First-principles data

monoclinic Ti2SiWC4 (#8) | PET-MAD-S 1.6 (machine-learned potential) | unit cell volume: 197.6 Å³ | number of formula units Z: 2
orthorhombic Au2O3 (#43) | PBE | cell volume (Z = 8): 560.5 Å³ | volume per atom: 14.01 Å³
CuAl2-type Ta2Ni | EAM (force field) | unit cell volume: 185.2 Å³ | number of atoms in the cell: 12
Ba6Ti4Nb4O19 (Amm2) | r²SCAN | unit cell volume: 1812 Å³ | number of formula units Z: 4
rhombohedral InAl3AsP3 (#160) | r²SCAN | volume of the conventional unit cell (hexagonal axes, 24 atoms): 536.6 Å³ | volume per atom: 22.36 Å³
cubic LiRhPdGe (#216) | r²SCAN | unit cell volume: 208.6 Å³ | number of formula units Z: 4
Co3Cu4 (R3) | EAM (force field) | unit cell volume (hexagonal axes, 21 atoms): 241.5 Å³
LiCdBSe3 (Cc) | r²SCAN | cell volume (Z = 4): 563.3 Å³
LaAcO3 (P3m1) | r²SCAN | volume of the conventional unit cell (5 atoms): 87.00 Å³ | volume per atom: 17.40 Å³
orthorhombic MgHg2 (#62) | r²SCAN | cell volume: 262.3 Å³ | number of formula units Z: 4 | volume per atom: 21.86 Å³
orthorhombic CsGdHgSe3 (#63) | rVV10 | unit cell volume (Z = 4): 774.0 Å³ | volume per atom: 32.25 Å³
PbTa2O6 (P4/mmm) | revTPSS | cell volume (Z = 1): 125.8 Å³
Y2PtCu4Ga3 (P-4m2) | r²SCAN | conventional cell volume (10 atoms): 168.3 Å³
NaCl-type GaN | LDA | volume of the unit cell (Z = 4): 74.57 Å³
orthorhombic Co8P (#65) | r²SCAN | unit cell volume: 198.7 Å³ | number of formula units Z: 2
tetragonal NaLiSc2Te4 (#82) | PBEsol | conventional cell volume: 563.8 Å³ | number of formula units Z: 2 | volume per atom: 35.24 Å³
CaPb2P2 (P-3m1) | r²SCAN | unit-cell volume: 140.2 Å³ | number of atoms in the cell: 5 | volume per atom: 28.04 Å³
monoclinic Sr2TaN3 (#15) | r²SCAN+rVV10 | volume of the unit cell (Z = 8): 841.4 Å³
Ti11O18 (P1) | r²SCAN+U | unit cell volume (29 atoms): 317.8 Å³
ScPtPdZn (I-4m2) | PET-OMat-S (machine-learned potential) | unit cell volume: 128.6 Å³ | number of atoms in the cell: 8 | volume per atom: 16.08 Å³
monoclinic Mn3NiAl4 (#12) | PET-OMat-S (machine-learned potential) (remark: doubtful: it relaxed to a cell whose proportions differ from the given one's by over 8%) | unit cell volume (Z = 4): 408.2 Å³
hexagonal V5CAs3 (#193) | r²SCAN | volume of the unit cell (Z = 2): 229.9 Å³
orthorhombic Mg3Pd2Al9 (#71) | r²SCAN | volume of the conventional unit cell: 486.1 Å³ | number of formula units Z: 2
Zr4P3Cl2 (P-3m1) | rev-vdW-DF2 | unit cell volume: 180.4 Å³ | number of formula units Z: 1
cubic Pb2ScBiO6 (#225) | TM | unit cell volume (Z = 4): 571.6 Å³
monoclinic MgAl2Br8 (#15) | r²SCAN+rVV10 | volume of the conventional unit cell: 1331 Å³ | number of formula units Z: 4 | volume per atom: 30.26 Å³
NbV5 (Cmmm) | vdW-DF3-opt2 | volume of the unit cell: 167.0 Å³ | number of atoms in the cell: 12
cubic HgTe (#205) | r²SCAN+rVV10 | volume of the conventional unit cell: 501.3 Å³ | number of atoms in the cell: 16
Li3TlF6 (P21/c) | r²SCAN+rVV10 | unit-cell volume (Z = 2): 215.4 Å³
hexagonal CeCo3Si2 (#191) | PBE | cell volume V (6 atoms): 83.82 Å³ | volume per atom: 13.97 Å³
monoclinic GaIn3As4 (#10) | r²SCAN+rVV10 | unit cell volume (8 atoms): 175.8 Å³
TiCuAl2 (P3m1) | r²SCAN | cell volume V: 59.98 Å³ | number of atoms in the cell: 4 | volume per atom: 14.99 Å³